DFT results

## Sr2ScTaO6 (P4/mmm), on the lattice of Ba2ScTaO6
DFT-PBEsol results
frequency of the lowest Γ-point optical mode (negative values denote imaginary frequencies): -124.5 cm-1

## rhombohedral TlAsSe2 (R3m)
DFT (LDA) results
frequency of the lowest Γ-point optical mode (negative values denote imaginary frequencies): 52.65 cm-1

## Ti-Nb-Mo compound Ti<sub>4</sub>NbMo<sub>5</sub> (P4/mmm, No. 123)
PET-OMat-S (machine-learned potential) results
frequency of the lowest Γ-point optical mode (negative values denote imaginary frequencies): 16.22 cm-1

## Sb<sub>2</sub>S<sub>2</sub>Se (R-3m, No. 166)
r2SCAN+D3(BJ) results
frequency of the lowest Γ-point optical mode (negative values denote imaginary frequencies): 54.06 cm-1

## Ga<sub>2</sub>InAs<sub>2</sub>Sb (P3m1, No. 156)
GAM results
frequency of the lowest Γ-point optical mode (negative values denote imaginary frequencies): 28.20 cm-1

## In<sub>3</sub>Al<sub>2</sub>P<sub>3</sub>As<sub>2</sub> (Imm2, No. 44), -1% biaxial strain in the (001) plane
GFN1-xTB (tight binding) results
frequency of the lowest Γ-point optical mode (negative values denote imaginary frequencies): 22.29 cm-1

## ZnHgS<sub>2</sub> (zinc mercury sulfide) (Pmn2<sub>1</sub>, No. 31)
Stillinger-Weber (force field) results
frequency of the lowest Γ-point optical mode (negative values denote imaginary frequencies): 27.94 cm-1

## LaTi3 (P-6m2)
DFT-PBEsol results
frequency of the lowest Γ-point optical mode (negative values denote imaginary frequencies): 33.88 cm-1

## BaMoS<sub>4</sub> (barium molybdenum sulfide) (I4<sub>1</sub>/a, No. 88)
DFT-PBEsol results
frequency of the lowest Γ-point optical mode (negative values denote imaginary frequencies): -33.68 cm-1

## NBrCl (P-1, No. 2), +2.4% biaxial strain in the (100) plane, other dimensions held
r2SCAN+D3(BJ) results
frequency of the lowest Γ-point optical mode (negative values denote imaginary frequencies): 22.86 cm-1

## L12 TiRh<sub>3</sub>, +1.5% uniaxial strain along [001]
PET-OMAD-S (machine-learned potential) results
frequency of the lowest Γ-point optical mode (negative values denote imaginary frequencies): 162.8 cm-1

## Ti-Ru-Ni-Al compound TiRu<sub>2</sub>NiAl<sub>2</sub> (Cmmm, No. 65)
DFT-HSE06 results
frequency of the lowest Γ-point optical mode (negative values denote imaginary frequencies): 174.9 cm-1

## SnGe12Si3 (P3m1)
DFT-r2SCAN results
frequency of the lowest Γ-point optical mode (negative values denote imaginary frequencies): 33.81 cm-1

## Mo<sub>2</sub>CoB<sub>2</sub> (molybdenum cobalt boride) (Immm, No. 71), -0.5% biaxial strain in the (001) plane
PET-OMAD-S (machine-learned potential) results
frequency of the lowest Γ-point optical mode (negative values denote imaginary frequencies): 212.6 cm-1

## Ta-Ir-Rh-In compound TaIrRhIn (I-4m2, No. 119)
DFT-HSE06 results
frequency of the lowest Γ-point optical mode (negative values denote imaginary frequencies): 89.62 cm-1

## V<sub>3</sub>TaN (vanadium tantalum nitride) (Pm-3m, No. 221)
DFT-HSE06 results
frequency of the lowest Γ-point optical mode (negative values denote imaginary frequencies): 172.9 cm-1